Calculated properties

| crystal | space group | case | method | remark | result |
|---|---|---|---|---|---|
| triclinic Y3TaO7 | P-1 | 300 K | r2SCAN meta-GGA | - | frequency below which heat is carried in 100 nm grains (50%) 68 cm-1; frequency below which heat is carried in 100 nm grains (90%) 335 cm-1 |
| BaRhPt2In4 | R-3m | - | r2SCAN meta-GGA | metallic, and in good metals electrons carry most of the heat | bulk over shear modulus 2.35; longitudinal sound speed 3.35 km/s; transverse sound speed 1.75 km/s; mean sound speed 1.95 km/s; Debye temperature 204 K; minimum lattice thermal conductivity 0.47 W/(m K) |